First-principles data

formula; space group; method; remark; Pugh's ratio B/G; longitudinal wave speed cL [km s⁻¹]; sound velocity vT (shear mode) [km s⁻¹]; average sound velocity [km s⁻¹]; ΘD [K]; minimum lattice thermal conductivity [W m-1 K-1]
Ti₄Zn₃In; P4/mmm; r2SCAN; metallic, and in good metals electrons carry most of the heat; 1.59; 5.65; 3.30; 3.66; 430; 1.1
infinite-layer CaCuO₂; -; r2SCAN; -; 1.83; 6.99; 3.93; 4.38; 575; 1.6